Compound & Symmetry & Case & Functional & Result \\
\hline
PtAuTe3 & P21/m & Au 4f core level, reference: gold, in space group 225 & r²SCAN & Fermi-level-referenced binding energy (BE) 83.82 eV; BE shift -0.18 eV; core-level shift excluding final-state screening -0.26 eV; screening contribution to ΔEB 0.08 eV \\
orthorhombic VZn5 & Cmmm, no. 65 & Zn 2p core electrons, reference: zinc, in space group 194 & r²SCAN & Fermi-level-referenced binding energy (BE) 1021.82 eV; BE shift 0.02 eV; core-level shift excluding final-state screening 0.09 eV; screening contribution to ΔEB -0.07 eV \\
β-Ta2N & - & Ta 4f7/2 core electrons & HSE06 & Fermi-level-referenced binding energy (BE) 23.02 eV \\
MnCoGe & Pnma & Ge 3d core level, reference: germanium, in space group 227 & r²SCAN & Fermi-level-referenced binding energy (BE) 28.49 eV; BE shift -0.87 eV; core-level shift excluding final-state screening -0.58 eV; screening contribution to ΔEB -0.29 eV \\